Simulation summary

At the r²SCAN level, cubic scandium nitride (biaxial ε_∥ = +1.5%, (110) plane) shows a lowest q = 0 optical phonon frequency ν_opt (minus sign if imaginary) of 253.6 cm⁻¹.